DFT results

compound, theory, remark, vibrational contribution to the entropy at 300 K [k_B per atom], ZPVE [meV per atom]
amorphous Ge25Se38Te37, r2SCAN+rVV10, a learned potential made the glass, 5.30, 24.3